Computed values

r2SCAN meta-GGA gives Pr2Ti2O5S2 [I4/mmm, tetragonal] (remark: other calculations of this phase find no net moment) a total magnetization of 4.00 μB per formula unit.
r2SCAN meta-GGA gives CsBiS2 [C2/c] a total magnetization of 0.00 μB per formula unit.
r²SCAN+U gives CaMn2O4 [Pnma, orthorhombic] a total magnetization of 0.00 μB per formula unit.
r2SCAN meta-GGA gives Sr3FeCoO6 [R-3c, rhombohedral] (remark: another spin order may be lower) a total magnetization of 4.99 μB per formula unit.
r²SCAN+U predicts that KMnF4 [P21/c] has a total magnetization of 4.00 μB per formula unit.
HSEsol gives Ba16Al8SnSb7S39Cl [Cm, monoclinic] a total magnetization of 0.00 μB per formula unit.
optB86b-vdW gives PbTaS2 [P-6m2, hexagonal] a total magnetization of 0.00 μB per formula unit.
optB88-vdW gives TaNbCrN3 [Imm2, orthorhombic] (remark: another spin order may be lower) a total magnetization of 2.55 μB per formula unit.